DFT (r2SCAN) gives Co2AuAl3 in P4/mmm an E<sub>hull</sub> of 51 meV per atom, a cohesive energy (E<sub>coh</sub>) of 4.39 eV per atom, a D(E<sub>F</sub>) of 0.25 per eV per atom, an unenhanced Sommerfeld coefficient γ of 3.48 mJ/(mol K²), a density ρ of 8.43 g/cm³ and a SOC-corrected formation energy of -0.452 eV per atom.
DFT (r2SCAN) gives lead zirconate (PbZrO3) in Cm a phonon entropy S<sub>ph</sub>(50 K) of 21.0 J/(mol K), a phonon entropy S<sub>ph</sub>(100 K) of 49.5 J/(mol K), a phonon entropy S<sub>ph</sub>(200 K) of 100.0 J/(mol K), a phonon entropy S<sub>ph</sub>(298 K) of 139.0 J/(mol K), a phonon entropy S<sub>ph</sub>(600 K) of 217.5 J/(mol K) and a phonon entropy S<sub>ph</sub>(1000 K) of 279.0 J/(mol K).
PET-MAD, harmonic, at constant volume, on a structure that the potential relaxed and DFT didn't predicts that Zr3BN5 in Pbam has a harmonic heat capacity at 298 K by a learned potential of 153.9 J/(mol K).
DFT (r2SCAN) gives CuAl:Pt,Zn (1 Pt_Cu per 10 Cu sites, 5 Zn_Al per 10 Al sites) a relative formation volume of 1.70 %, a formation energy relative to the pure elements of -0.2523 eV/atom and a ΔE vs. competing phases of 0.0457 eV/atom.